{"compound": "Al₁₁Mg₁₈", "space_group": "Cm", "method": "DFT (r2SCAN)", "G [GPa]": 25.9, "E-modulus [GPa]": 66.7, "ν": 0.29, "crystallographic density D_x [g/cm^3]": 2.11, "bulk modulus (K) [GPa]": 52.7, "universal anisotropic index": 0.49}
{"compound": "Fd-3m ZnCr2O4(100) on R-3m Ba2NF(10-14)", "method": "r2SCAN+rVV10", "interfacial work of separation [J m-2]": 2.02, "minimum atom–atom distance between film and substrate [Å]": 1.75, "interfacial dipole shift [eV]": 3.73}
{"compound": "At₃NaPb", "space_group": "Imm2", "system": "(1 0 3)-oriented surface", "method": "r2SCAN+rVV10", "surface energy σ [J m-2]": 0.21}
{"compound": "N₆NbTi₃Zr₂", "space_group": "P3m1", "system": "tin at the zirconium position (site 1 of 2), on 1 of 8 sublattice sites", "method": "DFT (r2SCAN)", "substitution energy [eV]": 6.48}
{"compound": "InNa₂Se₄Tl", "space_group": "I4̄", "method": "r2SCAN+rVV10", "hull distance [meV atom⁻¹]": 37, "cohesive energy [eV per atom]": 3.07, "crystallographic density D_x [g/cm^3]": 4.70, "formation energy E_f calculated with spin–orbit coupling (SOC) [eV per atom]": -0.811}
{"compound": "InP/AlP0.5Sb0.5 on InP(001)", "method": "HSE06 + spin-orbit coupling", "valence band offset E_v(InP) − E_v(AlP₀.₅Sb₀.₅) [eV]": -0.341, "calculated E_g(InP) [eV]": 1.38, "calculated E_g(AlP₀.₅Sb₀.₅) [eV]": 1.39}
{"compound": "distrontium copper trioxide", "space_group": "Immm", "method": "r2SCAN+U", "largest atom-resolved magnetic moment [μ_B]": 0.53, "magnetisation μ_0M [T]": 0.00, "energy of the lowest non-ferromagnetic order relative to the ferromagnetic state [meV per magnetic atom]": -175, "experiment": "ordered moment = 0.06 μB (for Cu)"}
{"compound": "Na₂P₂Ra", "space_group": "I4/mmm", "method": "r2SCAN+rVV10 shifted to the HSE06 gap", "calculated absorption onset relative to the band gap [eV]": 0.25, "direct absorption onset at α = 10 μm⁻¹ [eV]": 1.98, "589 nm absorption coefficient due to k-conserving transitions [per μm]": 17, "limiting efficiency of a 0.5-micrometre-thick solar cell based on the direct absorption spectrum [%]": 23.2}